First-principles data

Q: What does DFT-r2SCAN give for Ir₂Ag₂O₅ in Cm?
A: The net moment per formula unit is 0.00 μB.

Task: estimate the DFT-r2SCAN result for ZrScN in P6̄m2.
Answer: magnetic moment 0.00 μB/formula unit

Q: What does r2SCAN+rVV10 give for AlCrO4F in P4/n?
A: The total magnetic moment per formula unit is 0.00 μB.

Q: What does DFT-PBEsol give for La₃SbTe₃ in R3c?
A: The total magnetic moment is 0.00 μB/formula unit.

Task: estimate the r2SCAN+rVV10 result for SnIn₂Te in I4̄2d.
Answer: total spin moment 0.00 μB/formula unit

Task: estimate the PBE+U result for MnRu₂O₆ in R3̄m (remark: another spin order may be lower).
Answer: net magnetic moment 1.47 μB per formula unit

Task: estimate the TPSS result for HFeSe₂ in Cmcm (remark: another spin order may be lower).
Answer: magnetic moment 0.56 μB/formula unit

Q: What does DFT-r2SCAN give for K₂Ge₂O₅ in P2₁/c?
A: The net moment per formula unit is 0.00 μB.

Task: estimate the DFT-r2SCAN result for Zn₆ZrY₂ in P6/mmm.
Answer: net magnetic moment 0.68 μB/formula unit

Task: estimate the DFT-r2SCAN result for NiCeGe in F4̄3m.
Answer: net magnetic moment 0.00 μB per formula unit

Task: estimate the DFT-PBEsol result for Ta₂N in P3̄1m.
Answer: total spin moment 0.00 μB/formula unit

Q: What does DFT-PBEsol give for antiperovskite InLu₃N?
A: The total spin moment is 0.00 μB per formula unit.

Q: What does DFT (LDA) give for Sn₂La₂O₇ pyrochlore?
A: The net magnetic moment is 0.00 μB per formula unit.

Q: What does DFT-r2SCAN give for AgFe₂Ge in P3̄ (remark: the magnetic order is undecided)?
A: The magnetic moment is 4.90 μB/formula unit.

Task: estimate the r2SCAN+rVV10 result for CaGeN2 in I-42d.
Answer: magnetic moment 0.00 μB per formula unit

Q: What does DFT-r2SCAN give for Ba3SrN2F2 in Cm?
A: The total magnetic moment is 0.00 μB per formula unit.